P-1 HfZrO4(110) [baddeleyite (110)]/P-1 CaGe2O5(10-1) by r2SCAN+rVV10 -> work of separation per unit area 1.75 J m-2, minimum distance across the interface d_min 1.75 Å, interfacial dipole -2.47 eV
Ca5Al4 in C2/m by r2SCAN -> number of electrons in occupied 3p states per Al atom 3.1, normalized first moment of the occupied Al 3p projected density of states about E_F -1.41 eV
HfZn12 in I4/mmm by r2SCAN -> ratio of absorption cross-section to particle volume for a small sphere suspended in water at wavelengths of 400 to 700 nm 7.8 μm²/μm³, ratio of absorption cross-section to particle volume for a small sphere suspended in water at wavelengths of 700 to 1350 nm 4.4 μm²/μm³
Mg9V10O24 in P-1 by r2SCAN+U -> bulk elastic modulus 171 GPa
FeGeOSe in Pca21, sheet, 2 layers by BEEF-vdW (remark: not the ground state; doubtful: the cells may differ in a second way, such as a distortion that only some of them made, so their differences needn't come from the stated change) -> cleaving energy 0.07 J m-2
Al4TiO8 in C2/m, neutral oxygen monovacancy, O-rich chemical potentials, position 4i, (x, y, z) = (0.36, 0, 0.54) by r2SCAN -> energy of formation 5.86 eV
Y3ScZn2 in Pmc2_1 by r2SCAN (remark: metallic, and in good metals electrons carry most of the heat) -> B/G 1.70, longitudinal elastic wave velocity (v_l) 4.53 km s⁻¹, shear-wave speed c_s 2.60 km s⁻¹, average elastic wave velocity v_m 2.89 km s⁻¹, T_Debye 296 K, amorphous limit of the lattice thermal conductivity 0.64 W/(m K)
TiAlB4 in Immm by r2SCAN -> real part of the dielectric function at 633 nm 3.6, Im(ε) at 633 nm 19
CuAlF5 in Immm by r2SCAN -> conduction-band effective mass 14.00 m_0
non-crystalline Mg14.29Al28.57O57.14, carbon interstitial defect, mean of the sampled sites, Fermi energy at the valence band edge, relative to graphitic carbon by r2SCAN (remark: the same calculation in HSE06 failed its lab check; a learned potential made the glass) -> formation energy for q = +3 0.12 eV, formation energy for q = +2 0.14 eV, formation energy for q = +1 2.67 eV, formation energy for q = 0 4.95 eV, formation energy for q = -1 7.47 eV, formation energy for q = -2 10.97 eV
non-crystalline Si0.61Y0.39O1.451N0.236 by r2SCAN+rVV10 (remark: a learned potential made the glass; this method failed its lab check; its conductivities tend to be low) -> AF thermal conductivity at 300 K 0.776 W/(m K), thermal diffusivity coefficient at 300 K 0.370 mm²/s
MnCrTe3 in R-3 by r2SCAN+rVV10 -> formation energy per atom -0.44 eV atom⁻¹
BaRhIrZn in R3m by r2SCAN -> reflectance at 450 nm 46 %, reflectance at 550 nm 48 %, reflectance at 633 nm 48 %, reflectance at 650 nm 48 %
La2MnO4(103) surface in I4/mmm by r2SCAN (remark: perhaps lowered by a distortion) -> surface energy 0.73 J m-2
Ba5Sb in C2/m by r2SCAN -> formation energy per atom -0.47 eV atom⁻¹
TaPt6Al in P4/mmm by r2SCAN -> shear modulus μ 106 GPa, modulus of elasticity in tension 280 GPa, Poisson's ratio σ 0.32, crystal density 18.8 g/cm^3, bulk modulus of elasticity 261 GPa, A^U 0.26
KNb13O33 in C2/m by r2SCAN -> conduction-band effective mass 0.91 m_0
ScCr(BO3)2 in R-3 by r2SCAN+U -> V/N 9.3 Å3/atom
Ca2Pd2Cd in Immm by r2SCAN -> mean Ca Bader volume 14.7 Å^3, mean Pd Bader volume 28.8 Å^3, mean Cd Bader volume 26.2 Å^3
Na2RuO4 in P2_1/c by HSE06 -> maximum absolute local magnetic moment on Ru (atomic-sphere integration) 0.87 μ_B, maximum absolute local magnetic moment on O (atomic-sphere integration) 0.19 μ_B
C5H5NICl in P-1 by r2SCAN+rVV10 -> elastic modulus c11 15.1 GPa, elastic modulus c12 6.6 GPa, elastic modulus c13 13.3 GPa, elastic modulus c22 18.4 GPa, elastic modulus c23 5.6 GPa, elastic modulus c33 18.1 GPa
Y2GeO5 in C2/c by r2SCAN -> shear modulus μ 53.1 GPa, modulus of elasticity in tension 132 GPa, Poisson's ratio σ 0.24, crystal density 4.86 g/cm^3, bulk modulus of elasticity 79.0 GPa, A^U 0.91; vs experiment: Y2GeO5 (phase not stated): density = 4.83 g/cm³
IrVO5 in Pnma by r2SCAN+U -> magnetisation μ_0M 0.00 T, magnitude of the spin polarization at the Fermi level 0.00 %, FM stabilisation energy against the most favourable competing order -13 meV per magnetic atom
C6H6AgN3O5 in P-1 by r2SCAN+rVV10 shifted to the HSE06 gap -> n_∞ 1.83, high-frequency relative permittivity 3.35, optical constant n at 589 nm 1.88, zero-frequency electronic birefringence Δn(0) 0.419, birefringence at a wavelength of 589 nm 0.464, Abbe coefficient 21
C24H18Cl4Mn2N12 in P-1 by r2SCAN+rVV10 -> energy separation to the next valence band of the same spin 0.00 eV
Ca2Au15Sb2 in R-3m by r2SCAN -> interband part of Im ε(ω) at a photon energy of 0.5 eV 110, interband part of Im ε(ω) at a photon energy of 0.75 eV 60, interband part of Im ε(ω) at a photon energy of 1 eV 45, interband part of Im ε(ω) at a photon energy of 1.25 eV 32, interband part of Im ε(ω) at a photon energy of 1.5 eV 23, interband part of Im ε(ω) at a photon energy of 2 eV 14
Hf5Fe4Pd in P4/mmm by HSE06 -> theoretical band-gap energy 0.00 eV
DyCd2 in P6/mmm by r2SCAN -> width of the hyperbolic frequency range 0.00 eV, interband ε_2 averaged over 800–2500 nm 19
non-crystalline 55.9HfO2–32.4ZrO2–11.7Y2O3 (mol%) by r2SCAN+rVV10 (remark: a learned potential made the glass) -> volumetric mass density 7.38 g/cm^3
YAlGeO5(100) surface in Pbam, terminated by half a layer of Al2O2 over 2 O, from the bulk band edges by r2SCAN -> E_vac − E_CBM 1.68 eV
Hf5BN4 in I4/m, under 6 GPa by optB88-vdW -> density of states N(E) averaged over approximately E_F ± 0.2 eV 0.251 states/eV per atom
Ba2FeCu3Ga10 in Cm, under 2.5 GPa by HSE06 -> density of states N(E) averaged over approximately E_F ± 0.4 eV 0.260 states/eV per atom